Simulation summary

crystal  symmetry  method  result
cubic TiO2  Fd-3m, cubic  DFT (PBEsol)  unit cell volume 577.5 Å³; number of atoms in the cell 24
rhombohedral Mg4TeSe3  R3m, rhombohedral  r2SCAN+rVV10  volume of the unit cell (hexagonal axes) 666.2 Å³; number of formula units Z 3; volume per atom 27.76 Å³
GeO2  P6322  SevenNet-0 (machine-learned potential)  conventional cell volume (12 atoms) 217.5 Å³
cubic Mg2Si  -  optB86b-vdW  unit-cell volume 255.0 Å³; number of formula units Z 4
rhombohedral SnGeSb2Te5  R3m, rhombohedral  r2SCAN+rVV10  unit cell volume (hexagonal axes) 855.5 Å³; number of atoms in the cell 27
cubic Lu3ScAg4  Im-3m, cubic  DFT (PBE)  unit-cell volume (Z = 2) 353.7 Å³; volume per atom 22.11 Å³
monoclinic ordered Al1.5Ga0.5Te5  Cm, monoclinic  rev-vdW-DF2  conventional cell volume 904.5 Å³; number of atoms in the cell 28
Nb2S5  I4/mmm  GFN1-xTB (tight binding)  unit-cell volume (Z = 2) 456.0 Å³
cubic ordered Si0.5Sn0.5  F-43m, cubic  DFT-LDA  cell volume V (8 atoms) 209.9 Å³
trigonal ordered In0.5Al0.5N  P3m1, trigonal  PET-OMat-S (machine-learned potential)  unit cell volume (4 atoms) 52.99 Å³
rhombohedral MgHfO3  R3c, rhombohedral  vdW-DF-cx  unit cell volume (hexagonal axes) 342.3 Å³; number of atoms in the cell 30
tetragonal Sc6PtAuIn4  I4/mmm, tetragonal  DFT (PBEsol)  unit cell volume (Z = 2) 492.8 Å³
monoclinic FrAg2CuSe2  C2/m, monoclinic  r2SCAN meta-GGA  volume of the unit cell (12 atoms) 402.5 Å³
Cs3Na2H5  I4/mmm  r2SCAN+rVV10  unit cell volume 476.2 Å³; number of formula units Z 2; volume per atom 23.81 Å³
cubic FeSi2  Fm-3m, cubic  OFR2  volume of the unit cell (Z = 4) 152.4 Å³
Co2NiAg2CuAl6  Pmm2  DFT (PBEsol)  unit cell volume 157.7 Å³; number of formula units Z 1; volume per atom 13.14 Å³
LiF  Fm-3m  DFT (PBE)  conventional cell volume (Z = 4) 67.78 Å³
cubic V6RhSi  Pm-3, cubic  r2SCAN meta-GGA  conventional cell volume 104.6 Å³; number of atoms in the cell 8
monoclinic Zn3MoN4  P21, monoclinic  r2SCAN meta-GGA  volume of the conventional unit cell (16 atoms) 199.3 Å³
CaCdAsH  P63mc  HSE06 hybrid DFT  volume of the conventional unit cell 163.4 Å³; number of atoms in the cell 8
L12 Pt3In  Pm-3m, cubic  DFT-LDA  unit cell volume 62.14 Å³; number of atoms in the cell 4
orthorhombic La2Au  Cmc21, orthorhombic  r2SCAN meta-GGA  unit-cell volume (Z = 4) 384.1 Å³
Mg3Ag  Fm-3m  r2SCAN meta-GGA  unit-cell volume 313.3 Å³; number of atoms in the cell 16; volume per atom 19.58 Å³
tetragonal K2SrMgBi2  P-4m2, tetragonal  MACE-MPA-0 (machine-learned potential)  unit-cell volume (6 atoms) 235.2 Å³
monoclinic ordered MgLaAuSi1.5Ge0.5  C2, monoclinic  DFT (PBEsol)  cell volume V (20 atoms) 394.5 Å³
orthorhombic Cu4O(PO4)2  Pnma, orthorhombic  r2SCAN+U  unit cell volume 682.8 Å³; number of atoms in the cell 60
cubic MoIrGe  F-43m, cubic  r2SCAN meta-GGA  cell volume V (12 atoms) 205.5 Å³
Ga2C  P63/mmc  SevenNet-0 (machine-learned potential)  volume of the unit cell 85.32 Å³; number of formula units Z 2; volume per atom 14.22 Å³
hexagonal WP  P-6m2, hexagonal  CHGNet 0.3.0 (machine-learned potential)  unit cell volume (2 atoms) 28.90 Å³
CuMgGa2Si3BN8  Pc  HSE06 hybrid DFT  conventional cell volume (Z = 2) 311.0 Å³; volume per atom 9.720 Å³
tetragonal Mg2NiAgSb2  P-4m2, tetragonal  DFT-LDA  cell volume V (Z = 1) 116.9 Å³; volume per atom 19.48 Å³
TaNi  R-3m  r2SCAN meta-GGA  unit-cell volume (hexagonal axes) 1088 Å³; number of formula units Z 39